Simulation summary

| formula | space group | functional | remark | result | expt. |
|---|---|---|---|---|---|
| NbMo | #166 | r2SCAN | - | density 9.118 g/cm³; mean distance to the nearest neighbour 2.733 Å; lattice constant a 3.101 Å; lattice constant c 12.39 Å; shortest distance from Mo to another atom 2.733 Å | - |
| Nb17V6Tc8O16 | P4mm | r2SCAN | - | density 8.00 g/cm³; energy above competing phases 67 meV/atom; cohesive energy 6.56 eV/atom; states at Fermi level 0.39 per eV per atom | - |
| aragonite (CaCO3) | - | r2SCAN | - | density 2.97 g/cm³; energy above competing phases -223 meV/atom; cohesive energy 6.08 eV/atom | density = 2.94 g/cm³ (orthorhombic, single crystal); CaCO3 (R-3c): cohesive energy = 5.916 eV per atom |
| Fe5Ni4 | #139 | r2SCAN | - | density 8.37 g/cm³; energy above competing phases 43 meV/atom; cohesive energy 4.71 eV/atom; states at Fermi level 0.43 per eV per atom | - |
| Nb2Fe3Ga | P63/mmc | r2SCAN | - | density 8.43 g/cm³; energy above competing phases 7 meV/atom; cohesive energy 5.14 eV/atom; states at Fermi level 0.98 per eV per atom | - |
| NaBH4 | #62 | r2SCAN | - | density 1.18 g/cm³; energy above competing phases -82 meV/atom; cohesive energy 3.15 eV/atom | NaBH4 (Fm-3m): density = 1.1 g/cm³ |
| amorphous SiBaON (34.4 at.% Si, 6.1 at.% Ba, 28.6 at.% O and 30.9 at.% N) | - | r2SCAN+rVV10 | a learned potential made the glass | density 3.18 g/cm³ | - |
| amorphous W58B27Ta15 | - | r2SCAN | a learned potential made the glass | density 16.4 g/cm³ | - |
| Zn2Ti2O5 | #8 | r2SCAN+U | - | density 4.86 g/cm³; energy above competing phases 107 meV/atom; states at Fermi level 0.10 per eV per atom | - |
| NiTe | #129 | r2SCAN+rVV10 | - | density 7.42 g/cm³; energy above competing phases 36 meV/atom; cohesive energy 3.85 eV/atom; states at Fermi level 0.57 per eV per atom | NiTe (NiAs type, P63/mmc): density = 8.5 g/cm³ (X-ray density, X-ray powder diffraction); NiTe (P63/mmc): cohesive energy = 660 kJ/mol (heats of formation) |
| amorphous SiAlON (21 at.% Si, 17.9 at.% Al, 45.2 at.% O and 15.9 at.% N) | - | r2SCAN+rVV10 | a learned potential made the glass | density 2.791 g/cm³; Young's modulus 140.535 GPa; mean coordination of the cations 4.145; mean bond length 1.741 Å; formation energy -2.497 eV/atom | - |
| ordered Mg0.5Hg0.5Se0.5S0.5 | #156 | r2SCAN | - | density 5.36 g/cm³; energy above competing phases 77 meV/atom; cohesive energy 2.81 eV/atom | - |